Calculated properties

Within HSE06 + spin-orbit coupling, Hg0.5Cd0.5S/MgS0.125Se0.875 on InP(001) is found to have a conduction-band edge of MgS$_{0.125}$Se$_{0.875}$ above that of Hg$_{0.5}$Cd$_{0.5}$S of 1.819 eV, a valence-band edge of Hg$_{0.5}$Cd$_{0.5}$S above that of MgS$_{0.125}$Se$_{0.875}$ of 0.595 eV, a calculated energy gap of Hg$_{0.5}$Cd$_{0.5}$S of 1.161 eV and a calculated energy gap of MgS$_{0.125}$Se$_{0.875}$ of 3.575 eV. Within HSE06 + spin-orbit coupling, the In$_{0.5}$Ga$_{0.5}$As$_{0.0625}$Sb$_{0.9375}$/In$_{0.0625}$Al$_{0.25}$Ga$_{0.6875}$Sb heterojunction, (001) orientation, at the in-plane lattice constant of In$_{0.125}$Al$_{0.875}$Sb is found to have a conduction-band edge of In$_{0.0625}$Al$_{0.25}$Ga$_{0.6875}$Sb above that of In$_{0.5}$Ga$_{0.5}$As$_{0.0625}$Sb$_{0.9375}$ of 0.332 eV, a valence-band edge of In$_{0.5}$Ga$_{0.5}$As$_{0.0625}$Sb$_{0.9375}$ above that of In$_{0.0625}$Al$_{0.25}$Ga$_{0.6875}$Sb of 0.122 eV, a calculated energy gap of In$_{0.5}$Ga$_{0.5}$As$_{0.0625}$Sb$_{0.9375}$ of 0.239 eV and a calculated energy gap of In$_{0.0625}$Al$_{0.25}$Ga$_{0.6875}$Sb of 0.693 eV. the GaAs$_{1-x}$Sb$_x$ (x = 0.625)/Al$_{0.5}$Ga$_{0.5}$As$_{0.875}$Sb$_{0.125}$ heterojunction, (001) orientation, at the in-plane lattice constant of InAs$_{0.1875}$P$_{0.8125}$ was studied in HSE06 + spin-orbit coupling, where its conduction-band edge of Al$_{0.5}$Ga$_{0.5}$As$_{0.875}$Sb$_{0.125}$ above that of GaAs$_{0.375}$Sb$_{0.625}$ equals 0.157 eV, its valence-band edge of GaAs$_{0.375}$Sb$_{0.625}$ above that of Al$_{0.5}$Ga$_{0.5}$As$_{0.875}$Sb$_{0.125}$ equals 0.445 eV, its calculated energy gap of GaAs$_{0.375}$Sb$_{0.625}$ equals 0.625 eV and its calculated energy gap of Al$_{0.5}$Ga$_{0.5}$As$_{0.875}$Sb$_{0.125}$ equals 1.23 eV. the In$_x$Ga$_{1-x}$P (x = 0.4375)/GaP heterojunction, (001) orientation, at the in-plane lattice constant of GaP was studied in HSE06 + spin-orbit coupling, where its conduction-band edge of GaP above that of In$_{0.4375}$Ga$_{0.5625}$P equals 0.112 eV, its valence-band edge of In$_{0.4375}$Ga$_{0.5625}$P above that of GaP equals 0.186 eV, its calculated energy gap of In$_{0.4375}$Ga$_{0.5625}$P equals 1.920 eV and its calculated energy gap of GaP equals 2.218 eV. Within HSE06 + spin-orbit coupling, Hg0.5625Cd0.4375S/Hg0.1875Cd0.8125S on InP(001) is found to have a conduction-band edge of Hg$_{0.1875}$Cd$_{0.8125}$S above that of Hg$_{0.5625}$Cd$_{0.4375}$S of 0.427 eV, a valence-band edge of Hg$_{0.5625}$Cd$_{0.4375}$S above that of Hg$_{0.1875}$Cd$_{0.8125}$S of 0.256 eV, a calculated energy gap of Hg$_{0.5625}$Cd$_{0.4375}$S of 1.044 eV and a calculated energy gap of Hg$_{0.1875}$Cd$_{0.8125}$S of 1.727 eV. Within HSE06 + spin-orbit coupling, the Al$_x$Ga$_{1-x}$As (x = 0.125)/In$_x$Al$_{1-x}$As (x = 0.125) heterojunction, (001) orientation, at the in-plane lattice constant of GaAs is found to have a conduction-band edge of In$_{0.125}$Al$_{0.875}$As above that of Al$_{0.125}$Ga$_{0.875}$As of 0.069 eV, a valence-band edge of Al$_{0.125}$Ga$_{0.875}$As above that of In$_{0.125}$Al$_{0.875}$As of 0.360 eV, a calculated energy gap of Al$_{0.125}$Ga$_{0.875}$As of 1.439 eV and a calculated energy gap of In$_{0.125}$Al$_{0.875}$As of 1.869 eV. the In$_x$Ga$_{1-x}$As (x = 0.875)/In$_{0.625}$Al$_{0.3125}$Ga$_{0.0625}$As$_{0.5}$P$_{0.5}$ heterojunction, (001) orientation, at the in-plane lattice constant of In$_{0.875}$Ga$_{0.125}$As was studied in HSE06 + spin-orbit coupling, where its conduction-band edge of In$_{0.625}$Al$_{0.3125}$Ga$_{0.0625}$As$_{0.5}$P$_{0.5}$ above that of In$_{0.875}$Ga$_{0.125}$As equals 0.615 eV, its valence-band edge of In$_{0.875}$Ga$_{0.125}$As above that of In$_{0.625}$Al$_{0.3125}$Ga$_{0.0625}$As$_{0.5}$P$_{0.5}$ equals 0.210 eV, its calculated energy gap of In$_{0.875}$Ga$_{0.125}$As equals 0.341 eV and its calculated energy gap of In$_{0.625}$Al$_{0.3125}$Ga$_{0.0625}$As$_{0.5}$P$_{0.5}$ equals 1.166 eV. the Si$_{1-x}$Ge$_x$ (x = 0.15625)/Si$_{1-x}$Ge$_x$ (x = 0.3125) heterojunction, (001) orientation, at the in-plane lattice constant of Si was studied in HSE06 + spin-orbit coupling, where its conduction-band edge of Si$_{0.6875}$Ge$_{0.3125}$ above that of Si$_{0.84375}$Ge$_{0.15625}$ equals 0.058 eV, its valence-band edge of Si$_{0.84375}$Ge$_{0.15625}$ above that of Si$_{0.6875}$Ge$_{0.3125}$ equals -0.163 eV, its calculated energy gap of Si$_{0.84375}$Ge$_{0.15625}$ equals 1.001 eV and its calculated energy gap of Si$_{0.6875}$Ge$_{0.3125}$ equals 0.896 eV. Within HSE06 + spin-orbit coupling, the AlAs$_{1-x}$P$_x$ (x = 0.5)/Al$_{0.4375}$Ga$_{0.5625}$As$_{0.8125}$P$_{0.1875}$ heterojunction, (001) orientation, at the in-plane lattice constant of AlAs$_{0.5}$P$_{0.5}$ is found to have a conduction-band edge of Al$_{0.4375}$Ga$_{0.5625}$As$_{0.8125}$P$_{0.1875}$ above that of AlAs$_{0.5}$P$_{0.5}$ of 0.342 eV, a valence-band edge of AlAs$_{0.5}$P$_{0.5}$ above that of Al$_{0.4375}$Ga$_{0.5625}$As$_{0.8125}$P$_{0.1875}$ of -0.526 eV, a calculated energy gap of AlAs$_{0.5}$P$_{0.5}$ of 2.060 eV and a calculated energy gap of Al$_{0.4375}$Ga$_{0.5625}$As$_{0.8125}$P$_{0.1875}$ of 1.875 eV. Within HSE06 + spin-orbit coupling, Ge/Si0.75Ge0.25 on Ge0.96875Sn0.03125(001) is found to have a conduction-band edge of Si$_{0.75}$Ge$_{0.25}$ above that of Ge of -0.584 eV, a valence-band edge of Ge above that of Si$_{0.75}$Ge$_{0.25}$ of 0.375 eV, a calculated energy gap of Ge of 0.665 eV and a calculated energy gap of Si$_{0.75}$Ge$_{0.25}$ of 0.456 eV. Within HSE06 + spin-orbit coupling, the GaAs/In$_{0.125}$Al$_{0.5}$Ga$_{0.375}$As$_{0.8125}$Sb$_{0.1875}$ heterojunction, (001) orientation, at the in-plane lattice constant of GaAs is found to have a conduction-band edge of In$_{0.125}$Al$_{0.5}$Ga$_{0.375}$As$_{0.8125}$Sb$_{0.1875}$ above that of GaAs of 0.263 eV, a valence-band edge of GaAs above that of In$_{0.125}$Al$_{0.5}$Ga$_{0.375}$As$_{0.8125}$Sb$_{0.1875}$ of -0.0753 eV, a calculated energy gap of GaAs of 1.30 eV and a calculated energy gap of In$_{0.125}$Al$_{0.5}$Ga$_{0.375}$As$_{0.8125}$Sb$_{0.1875}$ of 1.49 eV. Within a dielectric-dependent hybrid + spin-orbit coupling, K0.5Na0.5Ta0.5Nb0.5O3/BiScO3 on K0.5Na0.5Ta0.5Nb0.5O3(001) (remark: this method failed a lab check: barrier for electrons) is found to have a conduction-band edge of BiScO$_3$ above that of K$_{0.5}$Na$_{0.5}$Ta$_{0.5}$Nb$_{0.5}$O$_3$ of 0.967 eV. Within a dielectric-dependent hybrid + spin-orbit coupling, β-Al0.25Ga1.75O3/β-Al1.25In0.5Ga0.25O3 on β-Al0.25Ga1.75O3(010) is found to have a conduction-band edge of β-Al$_{1.25}$In$_{0.5}$Ga$_{0.25}$O$_3$ above that of β-Al$_{0.25}$Ga$_{1.75}$O$_3$ of 0.150 eV, a calculated energy gap of β-Al$_{0.25}$Ga$_{1.75}$O$_3$ of 5.310 eV and a calculated energy gap of β-Al$_{1.25}$In$_{0.5}$Ga$_{0.25}$O$_3$ of 5.615 eV. La0.5Y0.5AlO3/LaAl0.75Sc0.25O3 on LaAl0.75Sc0.25O3(001) was studied in a dielectric-dependent hybrid + spin-orbit coupling (remark: this method failed a lab check: barrier for electrons), where its conduction-band edge of LaAl$_{0.75}$Sc$_{0.25}$O$_3$ above that of La$_{0.5}$Y$_{0.5}$AlO$_3$ equals -0.465 eV. the Al$_x$Ga$_{1-x}$As (x = 0.3125)/In$_{0.25}$Al$_{0.75}$As$_{0.6875}$P$_{0.3125}$ heterojunction, (001) orientation, at the in-plane lattice constant of Al$_{0.3125}$Ga$_{0.6875}$As was studied in HSE06 + spin-orbit coupling, where its conduction-band edge of In$_{0.25}$Al$_{0.75}$As$_{0.6875}$P$_{0.3125}$ above that of Al$_{0.3125}$Ga$_{0.6875}$As equals -0.106 eV, its valence-band edge of Al$_{0.3125}$Ga$_{0.6875}$As above that of In$_{0.25}$Al$_{0.75}$As$_{0.6875}$P$_{0.3125}$ equals 0.316 eV, its calculated energy gap of Al$_{0.3125}$Ga$_{0.6875}$As equals 1.713 eV and its calculated energy gap of In$_{0.25}$Al$_{0.75}$As$_{0.6875}$P$_{0.3125}$ equals 1.923 eV. the GaN/In$_{0.0625}$Al$_{0.0625}$Ga$_{0.875}$N heterojunction, (10−10) orientation, at the in-plane lattice constant of GaN was studied in HSE06 + spin-orbit coupling, where its conduction-band edge of In$_{0.0625}$Al$_{0.0625}$Ga$_{0.875}$N above that of GaN equals -0.087 eV, its calculated energy gap of GaN equals 3.222 eV and its calculated energy gap of In$_{0.0625}$Al$_{0.0625}$Ga$_{0.875}$N equals 3.100 eV.